When InOH (Fddd) is calculated with PBE, the unit-cell volume (Z = 16) is 592.1 Å³. When strontium zirconium selenide (SrZrSe₃) (P6₃/mmc) is calculated with PBEsol, the unit-cell volume is 262.0 Å³ and the number of formula units Z is 2. We ran r2SCAN on indium monosulfide (InS) (F4̄3m) and found that its unit-cell volume is 244.0 Å³ and its number of formula units Z is 4. We ran PBE on SnPbSeS (P4/mmm) and found that its unit-cell volume is 109.6 Å³ and its number of formula units Z is 1.